Calculated properties

compound & space group & system & theory & remark & result \\
\hline
C$_{2}$F$_{4}$InLu$_{3}$ & Cm & - & PBEsol & doubtful & hole effective mass (harmonic mean over directions) 0.670 m_e \\
CaGa$_{6}$Pt$_{4}$ & P$\bar{6}$m2 & - & r²SCAN & - & plasma frequency 4.99 eV; rms electron group velocity at E$_{F}$ 6.63 ×10⁵ m/s; bulk resistivity × electron mean free path 14.6 ×10⁻¹⁶ Ω m²; smallest intraband plasma frequency 3.98 eV; maximum plasma frequency 6.56 eV; best-axis ρλ 9.57 ×10⁻¹⁶ Ω m² \\
O$_{5}$Ta$_{2}$ & Cm & - & r²SCAN & - & elastic tensor component C$_{46}$ 6.8 GPa \\
C$_{2}$MgZr$_{3}$ & P6$_{3}$/mmc & (0001) surface plane & r²SCAN & - & r2SCAN-calculated energy of nondissociative adsorption of N$_{2}$ -2.70 eV \\